{"formula": "Al3 Br3 I12 La2", "sg": "R-3c", "xc": "r²SCAN", "cell volume V (hexagonal axes) [Å³]": 4748, "number of formula units Z": 6}
{"formula": "La2MgSnO6", "sg": "P21/c", "xc": "r2SCAN+rVV10", "cell volume V (20 atoms) [Å³]": 257.0}
{"formula": "SrRuAs", "sg": "P4/nmm", "xc": "r2SCAN+D3(BJ)", "volume of the conventional unit cell [Å³]": 149.7, "number of formula units Z": 2}
{"formula": "Pb1 Si1 Sn1 Sr2", "sg": "Pm", "xc": "r2SCAN+SOC", "volume of the conventional unit cell (Z = 1) [Å³]": 156.0}
{"formula": "tetragonal perovskite barium titanium oxide", "xc": "PBE+SOC", "cell volume V [Å³]": 66.45, "number of formula units Z": 1}
{"formula": "molybdenum(III) bromide", "sg": "Pm-3m", "xc": "r²SCAN", "remark": "not the ground state; doubtful: the run may have ended in a false, metastable or unconverged electronic or spin state", "volume of the conventional unit cell [Å³]": 131.5, "number of atoms in the cell": 4}
{"formula": "As4 Be1 Pb2 Zn1", "sg": "I-42m", "xc": "GGA-PBEsol", "volume of the conventional unit cell (16 atoms) [Å³]": 395.4, "volume per atom [Å³]": 24.71}
{"formula": "CdI2-type hafnium(IV) selenide", "xc": "rVV10", "unit cell volume (Z = 1) [Å³]": 77.61}
{"formula": "Nb1 O6 Sr2 Zr1", "sg": "P4/mmm", "xc": "LDA", "unit cell volume (10 atoms) [Å³]": 134.0}
{"formula": "Cu4 Gd1 Pt1", "sg": "F-43m", "xc": "r2SCAN+rVV10", "cell volume (Z = 4) [Å³]": 341.8}
{"formula": "Co1 In2 Ni2", "sg": "P3m1", "xc": "PET-OMat-S (machine-learned potential)", "volume of the conventional unit cell (5 atoms) [Å³]": 80.17}
{"formula": "Ru2SiGe", "sg": "P21", "xc": "HSE06", "unit cell volume (8 atoms) [Å³]": 107.6}
{"formula": "Ac3 N3 O4", "sg": "R-3m", "xc": "r2SCANh", "unit cell volume (hexagonal axes, Z = 3) [Å³]": 571.2}
{"formula": "Ba2Au3GaAl4", "sg": "P-4m2", "xc": "r²SCAN", "conventional cell volume (10 atoms) [Å³]": 226.6}
{"formula": "rock-salt LaSe", "sg": "Fm-3m", "xc": "MS2", "volume of the conventional unit cell [Å³]": 222.6, "number of atoms in the cell": 8}
{"formula": "antifluorite K2Se", "sg": "Fm-3m", "xc": "revTPSS", "unit cell volume [Å³]": 462.0, "number of formula units Z": 4, "volume per atom [Å³]": 38.50}